Mn(SO4)2 (R3) by r²SCAN+U => first-neighbor distance r(S–O) 1.41 Å, first-neighbor distance r(Mn–O) 1.87 Å
Ag2MgGeO4 (I-4) by r2SCAN meta-GGA => bulk modulus 103 GPa
Tm2Cu2O5 (Pna21) by HSE06 hybrid DFT (remark: 4f moments left out) => maximum absolute site-projected moment within Cu spheres 0.72 Bohr magnetons, maximum absolute site-projected moment within O spheres 0.14 Bohr magnetons
NbNi4Ir (F-43m) by r2SCAN meta-GGA (remark: metallic, and in good metals electrons carry most of the heat) => bulk/shear modulus ratio 1.95, longitudinal sound velocity 6.07 km/s, shear sound velocity 3.35 km/s, vm 3.73 km/s, TD 485 K, lower limit of lattice thermal conductivity 1.4 W/mK